{"formula": "HfSnO4", "sg": "C2/c", "case": "-0.75% biaxial strain in the (100) plane", "xc": "r²SCAN", "lowest zone-centre optic mode frequency (negative when imaginary) [cm⁻¹]": 118.6, "average high-frequency dielectric constant": 4.523, "static refractive index n(0) averaged over directions": 2.127}
{"formula": "CaIn2La2", "sg": "P4/mbm, tetragonal", "xc": "r²SCAN", "electronic density of states at the Fermi level N(E_F) [per eV per atom]": 0.74}
{"formula": "Sr4PtZn3", "sg": "Pmm2", "xc": "r²SCAN", "product of resistivity and electron mean free path along the least favourable axis [×10⁻¹⁶ Ω m²]": 39.2}
{"formula": "FGaI", "sg": "P-1, triclinic", "xc": "r²SCAN+rVV10", "effective mass of electrons [m_e]": 0.43}
{"formula": "Sr6Cu2In", "sg": "Immm", "xc": "r²SCAN", "average QTAIM atomic volume of Sr [Å3]": 27.6, "average QTAIM atomic volume of Cu [Å3]": 39.0, "average QTAIM atomic volume of In [Å3]": 69.8}
{"formula": "purple plague (Al2Au)", "sg": "Fm-3m, cubic", "case": "Mn-on-Al substitution, substitution level 1/16", "xc": "SCAN", "remark": "doubtful: it includes the strain energy of another functional's geometry", "substitutional energy [eV]": 0.91}
{"formula": "C18H14Cl4N2O6", "sg": "P-1", "xc": "r²SCAN+rVV10", "elastic stiffness constant C45 [GPa]": -7.4, "elastic stiffness constant C46 [GPa]": -10.1, "elastic stiffness constant C56 [GPa]": 8.3}
{"formula": "Ir2SrTaTi", "sg": "I-4m2, tetragonal", "xc": "r²SCAN", "strontium electric field gradient (V_zz) [×10²¹ V/m²]": 4.47, "electric field gradient asymmetry η at the strontium nucleus": 0.00, "magnitude of C_Q(Sr) [MHz]": 32.9, "highest nuclear quadrupole resonance frequency of strontium [MHz]": 5.49, "titanium electric field gradient (V_zz) [×10²¹ V/m²]": 5.03, "electric field gradient asymmetry η at the titanium nucleus": 0.00}
{"formula": "C21H25NO6", "sg": "P1", "xc": "r²SCAN+rVV10", "nitrogen electric field gradient (V_zz) [×10²¹ V/m²]": -9.25, "electric field gradient asymmetry η at the nitrogen nucleus": 0.24, "magnitude of C_Q(N) [MHz]": 4.57, "highest nuclear quadrupole resonance frequency of nitrogen [MHz]": 3.70}
{"formula": "Se4Tl2Zn", "sg": "I-4, tetragonal", "xc": "r²SCAN+rVV10 shifted to the HSE06 gap", "n_o(589 nm)": 3.78, "index of refraction for c-polarized light (589 nm)": 3.51}
{"formula": "C12H8N2O4", "sg": "P-1, triclinic", "case": "4 GPa", "xc": "rVV10", "calculated bandgap energy [eV]": 2.02}
{"formula": "HoNa2O8PW", "sg": "Ibca, orthorhombic", "xc": "r²SCAN", "average QTAIM atomic volume of Na [Å3]": 9.8, "average QTAIM atomic volume of Ho [Å3]": 12.2, "average QTAIM atomic volume of W [Å3]": 11.7, "average QTAIM atomic volume of P [Å3]": 2.7, "average QTAIM atomic volume of O [Å3]": 17.2}
{"formula": "BaCuLiTe2", "sg": "Fddd, orthorhombic", "xc": "r²SCAN", "magnetic moment [μB/atom]": 0.00}
{"formula": "TaFe4Cu", "sg": "F-43m", "xc": "r²SCAN", "unscreened plasma frequency [eV]": 3.55, "root-mean-square Fermi velocity [×10⁵ m/s]": 2.24, "product of resistivity and mean free path [×10⁻¹⁶ Ω m²]": 10.9, "transport spin polarization [%]": 34}
{"formula": "AsCuSe", "sg": "Pnma, orthorhombic", "case": "Ge-on-As substitution, substitution level 1/8", "xc": "r²SCAN", "DOS near E_F (about ±0.4 eV) [states/eV per atom]": 0.191}
{"formula": "Bi2Br8CuRb", "sg": "P-1, triclinic", "xc": "r²SCAN+rVV10", "number of electrons in occupied 4p states per Rb atom": 6.0, "centre of gravity of the occupied Rb 4p states with respect to the top of the valence band [eV]": -10.23, "number of electrons in occupied 6s states per Bi atom": 2.0, "centre of gravity of the occupied Bi 6s states with respect to the top of the valence band [eV]": -10.67, "number of electrons in occupied 6p states per Bi atom": 2.0, "number of electrons in occupied 3d states per Cu atom": 9.8}
{"formula": "AlAu6Hf", "sg": "C2/m, monoclinic", "xc": "r²SCAN", "bare Drude plasma energy [eV]": 4.03, "smallest eigenvalue of the unscreened plasma frequency tensor [eV]": 3.17, "−ε′/ε″ (633 nm)": 0.35, "solar absorptance at zero transmittance [%]": 37, "luminous transmittance of a 10 nm thick film [%]": 20, "width of the hyperbolic region [eV]": 0.00}
{"formula": "CNTaTi(11-20)", "sg": "R3m, rhombohedral", "case": "7.7-Å-thick slab", "xc": "HSE", "calculated bandgap energy [eV]": 0.00}
{"formula": "GePb2SSn2Te4", "sg": "Imm2, orthorhombic", "case": "-0.5% (001) biaxial strain", "xc": "SevenNet-l3i5 (machine-learned potential)", "strain energy E_s [meV per atom]": 0.476, "average in-plane stress (tensile positive) [GPa]": -0.488}
{"formula": "Mg2ScTaO6", "sg": "R3", "xc": "r²SCAN", "effective mass of electrons [m_e]": 3.00}
{"formula": "Br8Ca2NaY", "sg": "P2/m, monoclinic", "xc": "r²SCAN+rVV10", "E_f [eV per atom]": -2.14}
{"formula": "AsBi3Te6", "sg": "R3m, rhombohedral", "xc": "HSE06+D3", "E_f [eV per atom]": -0.18}
{"formula": "Co3Li2NbO8", "sg": "R-3m, rhombohedral", "xc": "r²SCAN+rVV10", "ρ [g/cm^3]": 5.14, "ΔE vs. competing phases [meV per atom]": 61, "crystal binding energy relative to isolated atoms [eV per atom]": 5.37}
{"formula": "NaPmIn2I6", "sg": "R3", "xc": "r²SCAN+rVV10 shifted to the HSE06 gap", "n_o(589 nm)": 2.34, "index of refraction for c-polarized light (589 nm)": 2.25}
{"formula": "MgAg2SiS4", "sg": "P-42m", "xc": "PET-OMat-S (machine-learned potential)", "volume [Å³/atom]": 22.1}
{"formula": "Am3CmZr4O14", "sg": "R-3m, rhombohedral", "xc": "r²SCAN", "valence band effective density of states N_v at 300 K [per cm³]": 4.4e+20, "energy separation to the next valence band of the same spin [eV]": 0.00, "energy separation between the spin-up and spin-down valence-band maxima [eV]": 1.36}
{"formula": "MgGa2SnN4", "sg": "Pmn21", "xc": "G₀W₀@r²SCAN (with r²SCAN's spin-orbit coupling added)", "calculated minimum direct band gap (G0W0+SOC) [eV]": 2.83, "calculated difference between the direct and fundamental band gaps (G0W0+SOC) [eV]": 0.00}
{"formula": "HfRh2Cu", "sg": "Fm-3m", "xc": "r²SCAN", "imaginary part of the interband dielectric function at 3 eV": 16, "imaginary part of the interband dielectric function at 5 eV": 10}
{"formula": "AgAuSb", "sg": "P4/nmm, tetragonal", "xc": "HSE", "calculated bandgap energy [eV]": 0.00}
{"formula": "AsSiTi", "sg": "P4/nmm, tetragonal", "xc": "GGA-PBEsol", "shear modulus [GPa]": 105, "elastic modulus (E) [GPa]": 251}
{"formula": "AgBPd2", "sg": "R3m, rhombohedral", "xc": "r²SCAN", "L* value": 81, "a* value": -2, "b* value": 10, "chroma C*": 10}
{"formula": "InLiO8Rh4", "sg": "F-43m, cubic", "xc": "r²SCAN", "valence-band separation E_v1 − E_v2 [eV]": 0.00}